Computed values

Q: What does GAM give for YSi2TaO8 (space group I-4m2) (remark: doubtful)?
A: The CBM effective mass is 2.25 m_e.

Task: estimate the r²SCAN+rVV10, without spin-orbit coupling, over all directions result for Cs3Na2I5 (space group Immm).
Answer: CBM effective mass 0.34 m_e

Q: What does r²SCAN+rVV10 give for SbCNS3F6 (space group P-1)?
A: The CBM effective mass is 15.00 m_e.

Q: What does r²SCAN+rVV10 give for K6PuBr8 (space group R-3)?
A: The CBM effective mass is 0.38 m_e.